Simulation summary

| Compound | Space group | Theory | Result |
|---|---|---|---|
| W3PtS8 | P-6m2 | PBE+D3(BJ) | volume of the conventional unit cell (12 atoms) 211.7 Å³ |
| sodium arsenide (NaAs) | P2₁2₁2₁ | DFT (r2SCAN) | unit cell volume 385.6 Å³; number of atoms in the cell 16 |
| La₂Se₃S | Imm2 | DFT (PBEsol) | unit-cell volume (12 atoms) 332.5 Å³ |
| SiC₂F₅ | P1 | r2SCAN+rVV10 | cell volume V (Z = 8) 860.2 Å³; volume per atom 13.44 Å³ |